First-principles data

* Pt5ZnP [P4/mmm]: DFT-r2SCAN NN Pt–P separation 2.43 Å, NN Pt–Zn separation 2.75 Å
* SrBa4O5 [I4/m], La substituting for Sr, at the chemical potential limit most favorable to the defect: r2SCAN with HSE06 band edges charge-state +1 formation energy (EF at the VB maximum) -3.56 eV, charge-state 0 formation energy (EF at the VB maximum) -0.07 eV
* TiAg3Te4 [P-43m]: PBEsol+DMFT at 600 K with a fixed double counting minimum of the magnetic-ion character at the VBM and at the CBM (DMFT, 0 if gapless or if the gap is set by a wide band) 0.00 %
* FeMn3V4 [Pmmm]: DFT-r2SCAN imaginary dielectric function ε2 (interband only) at 3 eV 23, imaginary dielectric function ε2 (interband only) at 5 eV 9.7
* BaPdO2 [Cmcm], at 300 K: DFT-r2SCAN median heat-carrier MFP 20 nm, v_median of heat-carrying phonons 2.4 km s⁻¹, median heat-carrier lifetime 9.6 ps
* amorphous Ga59Sn41 oxide: r2SCAN+rVV10 (remark: a learned potential made the glass; this method failed its lab check; its conductivities tend to be low) κAF at 600 K 0.992 W/(m·K)
* In6Sr [P4/nbm]: DFT-r2SCAN Sr 4d PDOS at EF (states/eV/Sr atom) 0.42, In 5s PDOS at EF (states/eV/In atom) 0.060, In 5p PDOS at EF (states/eV/In atom) 0.27
* BaTiO3/BaZr0.25Ti0.75O3 heterostructure, pseudomorphic on SmScO3(001): a dielectric-dependent hybrid+SOC valence band offset ΔEv (positive if lower in BaZr0.25Ti0.75O3) 0.430 eV, theoretical energy gap of BaTiO3 3.20 eV, theoretical energy gap of BaZr0.25Ti0.75O3 3.46 eV